DFT results

At the optB86b-vdW level, As2Se3 (P-3m1, #164) (remark: without LO-TO splitting) shows a highest zone-center phonon frequency of 249 cm-1.
According to r²SCAN, Fr5TlF6 (C2/m, #12) has a mean electron effective mass of 2.00 m_e.
According to r2SCAN+rVV10, Cs3PaU2Te6 (C2/m, #12) has a formation energy of -1.2 eV/atom.
According to r²SCAN, the (In_Ge + P_Ge) complex in Ge has a binding energy (positive if they attract) (In_Ge(-1) + P_Ge(+1) → In_Ge–P_Ge(0)) of 0.69 eV.